With r2SCAN with spin–orbit coupling, we obtain for CsSb(AsO4)2 (P-3, no. 147) a VB spin splitting of 0.00 meV, a linear-in-k valence-band spin-splitting parameter of 0.00 eV Å, a spin splitting Δ_CB of 0.00 meV and a spin-splitting parameter α of the conduction band of 0.00 eV Å.
With r2SCAN with spin–orbit coupling, we obtain for LiTlPdO4 (Imma, no. 74) a VB spin splitting of 0.00 meV, a linear-in-k valence-band spin-splitting parameter of 0.00 eV Å, a spin splitting Δ_CB of 0.00 meV and a spin-splitting parameter α of the conduction band of 0.00 eV Å.
Calculations on LiPb2GaBr6 (R3, no. 146) with r2SCAN with spin–orbit coupling yield a VB spin splitting of 14 meV, a linear-in-k valence-band spin-splitting parameter of 0.11 eV Å, a spin splitting Δ_CB of 180 meV and a spin-splitting parameter α of the conduction band of 1.1 eV Å.
Calculations on KZrF5·H2O (P21/c, no. 14) with r2SCAN with spin–orbit coupling yield a VB spin splitting of 0.00 meV, a linear-in-k valence-band spin-splitting parameter of 0.00 eV Å, a spin splitting Δ_CB of 0.00 meV and a spin-splitting parameter α of the conduction band of 0.00 eV Å.
Calculations on IBrCl2 (P-1, no. 2) with r2SCAN with spin–orbit coupling yield a VB spin splitting of 0.00 meV, a linear-in-k valence-band spin-splitting parameter of 0.00 eV Å, a spin splitting Δ_CB of 0.00 meV and a spin-splitting parameter α of the conduction band of 0.00 eV Å.
Calculations on Rb3KIn2Br6 (C2/m) with r2SCAN with spin–orbit coupling yield a VB spin splitting of 0.00 meV, a linear-in-k valence-band spin-splitting parameter of 0.00 eV Å, a spin splitting Δ_CB of 0.00 meV and a spin-splitting parameter α of the conduction band of 0.00 eV Å.
With r2SCAN with spin–orbit coupling, we obtain for CoTiNbO6 (P42nm, no. 102) a VB spin splitting of 0.00 meV and a spin splitting Δ_CB of 0.00 meV.
With r2SCAN with spin–orbit coupling, we obtain for Ag2Hf3OF12 (R-3m, no. 166) a VB spin splitting of 0.00 meV, a linear-in-k valence-band spin-splitting parameter of 0.00 eV Å, a spin splitting Δ_CB of 0.00 meV and a spin-splitting parameter α of the conduction band of 0.00 eV Å.
Calculations on NbHBr6 (P-1) with r2SCAN with spin–orbit coupling yield a VB spin splitting of 0.00 meV, a linear-in-k valence-band spin-splitting parameter of 0.00 eV Å, a spin splitting Δ_CB of 0.00 meV and a spin-splitting parameter α of the conduction band of 0.00 eV Å.
With r2SCAN with spin–orbit coupling, we obtain for C7H11NO5 (P-1) a VB spin splitting of 0.00 meV, a linear-in-k valence-band spin-splitting parameter of 0.00 eV Å, a spin splitting Δ_CB of 0.00 meV and a spin-splitting parameter α of the conduction band of 0.00 eV Å.
Calculations on C13H11ClF3NO2 (P-1) with r2SCAN with spin–orbit coupling yield a VB spin splitting of 0.00 meV, a linear-in-k valence-band spin-splitting parameter of 0.00 eV Å, a spin splitting Δ_CB of 0.00 meV and a spin-splitting parameter α of the conduction band of 0.00 eV Å.
Calculations on Ca3OTe2 (C2/c, no. 15) with r2SCAN with spin–orbit coupling yield a VB spin splitting of 0.00 meV, a linear-in-k valence-band spin-splitting parameter of 0.00 eV Å, a spin splitting Δ_CB of 0.00 meV and a spin-splitting parameter α of the conduction band of 0.00 eV Å.
Calculations on Ba2CaB6O12 (R-3, no. 148) with r2SCAN with spin–orbit coupling yield a VB spin splitting of 0.00 meV, a linear-in-k valence-band spin-splitting parameter of 0.00 eV Å, a spin splitting Δ_CB of 0.00 meV and a spin-splitting parameter α of the conduction band of 0.00 eV Å.
Calculations on C13H11FeNO (P-1, no. 2) with r2SCAN with spin–orbit coupling yield a VB spin splitting of 0.00 meV, a linear-in-k valence-band spin-splitting parameter of 0.00 eV Å, a spin splitting Δ_CB of 0.00 meV and a spin-splitting parameter α of the conduction band of 0.00 eV Å.
With r2SCAN with spin–orbit coupling, we obtain for AgIn3P2Se2 (P-4m2) a VB spin splitting of 0.00 meV, a spin splitting Δ_CB of 0.00 meV and a spin-splitting parameter α of the conduction band of 0.08 eV Å.
With r2SCAN with spin–orbit coupling, we obtain for alpha-Na2Si2O5 a VB spin splitting of 0.00 meV, a linear-in-k valence-band spin-splitting parameter of 0.00 eV Å, a spin splitting Δ_CB of 0.00 meV and a spin-splitting parameter α of the conduction band of 0.00 eV Å.
Calculations on In2Se3 (P-3m1, no. 164) with r2SCAN with spin–orbit coupling yield a VB spin splitting of 0.00 meV, a linear-in-k valence-band spin-splitting parameter of 0.00 eV Å, a spin splitting Δ_CB of 0.00 meV and a spin-splitting parameter α of the conduction band of 0.00 eV Å.